First-principles data

At the r²SCAN+rVV10 level, C14H20Co3N22O10 (space group P-1) shows a net magnetisation M of the isolated layer of 9 μB per formula unit, a geometric thickness of one layer (without vdW radii) of 8.71 angstrom, an interlayer d-spacing of the bulk of 7.29 angstrom and a shortest interatomic distance between layers of 2.02 angstrom. According to r²SCAN+rVV10, Ba6SnO2 (space group C2/m) has a net magnetisation M of the isolated layer of 0.28 μB per formula unit, a geometric thickness of one layer (without vdW radii) of 6.21 angstrom, an interlayer d-spacing of the bulk of 8.64 angstrom and a shortest interatomic distance between layers of 4.08 angstrom.